* BiSbTe3 (R3m, no. 160): PET-OMat-S+D3(BJ) (machine-learned potential) volume of the unit cell (hexagonal axes) 493.5 Å³, number of atoms in the cell 15
* CsPbI3 (I4/mcm, no. 140): DFT (LDA) unit cell volume (20 atoms) 892.4 Å³
* FeCo4Pt6Cu (Pmm2): EAM (force field) conventional cell volume (Z = 1) 154.3 Å³
* AgAl2Se4 (P-42m, no. 111): hybrid DFT (HSE06) unit cell volume (7 atoms) 179.0 Å³, volume per atom 25.57 Å³